DFT results

| compound | symmetry | functional | result |
|---|---|---|---|
| Nb3C | Pmmn | GGA-PBEsol | cell volume V (8 atoms) 118.9 Å³; volume per atom 14.86 Å³ |
| ramsdellite TiO$_{2}$ | - | r²SCAN | cell volume V 136.0 Å³; number of atoms in the cell 12; volume per atom 11.33 Å³ |
| Br1 Cl1 In2 O2 | Pmm2, No. 25 | HSE06+D3 | cell volume V 125.1 Å³; number of formula units Z 1 |
| HfTiMnNi | P4mm | HSE | cell volume V (Z = 1) 57.81 Å³ |
| WMoGeSi3 | Amm2 | r²SCAN | cell volume V 165.5 Å³; number of atoms in the cell 12 |
| Al1 Ga4 Zn3 | R-3m, No. 166 | GGA-PBEsol | cell volume V (hexagonal axes) 386.8 Å³; number of atoms in the cell 24 |
| ZrS2 | R-3m | rVV10 | cell volume V (hexagonal axes) 628.3 Å³; number of atoms in the cell 27 |
| Ba2OHI | C2/m | r²SCAN | cell volume V (20 atoms) 576.7 Å³ |
| In2 N1 P1 | P3m1, No. 156 | WC | cell volume V (8 atoms) 164.4 Å³ |
| Be1 Hg2 Te3 | Cmc2$_{1}$, No. 36 | HSE | cell volume V 724.2 Å³; number of atoms in the cell 24 |
| Mo2 O12 Re1 W1 | I4mm, No. 107 | MACE-MPA-0 (machine-learned potential) | cell volume V 461.4 Å³; number of formula units Z 2 |
| orthorhombic Sr2Si | Pnma | GGA-PBE | cell volume V 402.3 Å³; number of formula units Z 4; volume per atom 33.53 Å³ |